1. Ca₂SF₂ (space group P3̄m1), temperature: 300: Boltzmann equation in PET-MAD, on a structure that the potential relaxed and DFT didn't mean LTC at room temperature (phonon Boltzmann equation, machine-learned force field) 5.70 W/(m K), maximum directional lattice thermal conductivity κ_lat at room temperature (BTE with MLIP force constants) 6.35 W/(m K), lattice thermal conductivity along the least conductive direction at room temperature (BTE, machine-learned potential) 5.38 W/(m K), highest-to-lowest directional ratio of lattice thermal conductivity κl at room temperature obtained by solving the BTE with a machine learning potential (MLP) 1.18, average isotopically pure lattice thermal conductivity at room temperature (BTE, machine-learning potential) 5.74 W/(m K), average phonon broadening relative to mode frequency at room temperature from the BTE with a machine-learning force field 2.33 %